crystal	space group	method	result
La3Au3As4	I-43d	r²SCAN, quasi-harmonic to first order, at constant pressure, with the electrons' part, if any	constant-pressure heat capacity Cp at 300 K computed with the r2SCAN functional 251 J/(mol K)
MnTl2LiCl6	P-3m1	r²SCAN+U+rVV10	energy above the hull (EAH) 51 meV atom⁻¹; density of states at the Fermi energy 0.27 per eV per atom; bare Sommerfeld coefficient 6.3 mJ/(mol K²); density 4.77 g/cm^3; ΔEf with SOC -1.358 eV per atom
LaPd6Bi	P4/mmm	r2SCAN meta-GGA	energy above the hull (EAH) 38 meV atom⁻¹; atomisation energy per atom 4.36 eV per atom; density of states at the Fermi energy 0.31 per eV per atom; bare Sommerfeld coefficient 5.92 mJ/(mol K²); density 11.44 g/cm^3; ΔEf with SOC -0.481 eV per atom
Sc2SrO4	Fd-3m	r²SCAN, harmonic	r2SCAN first phonon gap ω_top/ω_bottom (no gap = 1) 1.04; r2SCAN zero-point vibrational energy 61.2 meV atom⁻¹; vibrational contribution to the entropy at 298 K using the r²SCAN functional 137.2 J/(mol K)
AlLaGe	I4_1md	DFT (PBEsol)	frequency of the lowest Γ-point optical mode (negative values denote imaginary frequencies) 72.51 cm⁻¹; linear CTE α_avg (300 K) 11.73 ×10⁻⁶ K⁻¹; average Grüneisen parameter at 300 K 1.609; molar heat capacity at constant pressure and 300 K 71.37 J/(mol K); third-law entropy at 298.15 K 101.52 J/(mol K)
Sc2FeAg	P4/mmm	r2SCAN meta-GGA	energy above the hull (EAH) 76 meV atom⁻¹; atomisation energy per atom 4.02 eV per atom; density of states at the Fermi energy 0.84 per eV per atom; bare Sommerfeld coefficient 7.96 mJ/(mol K²); density 5.81 g/cm^3
Ni3NbP3	Amm2	PET-MAD, harmonic, on a structure that the potential relaxed and DFT didn't	MLIP ratio of the top to the bottom of the first phonon gap (1 if gapless) 1; vibrational zero-point energy calculated with a machine learning force field 43.6 meV atom⁻¹; vibrational entropy at 298 K from a machine-learning potential 181.3 J/(mol K)
CoMgF4	I4_1md	r²SCAN+U	Cv (T = 50 K) 15.6 J/(mol K); Cv (T = 100 K) 51.6 J/(mol K); Cv (T = 200 K) 102.6 J/(mol K); Cv (T = 298 K) 124.2 J/(mol K); Cv (T = 600 K) 142.2 J/(mol K); Cv (T = 1000 K) 147.0 J/(mol K)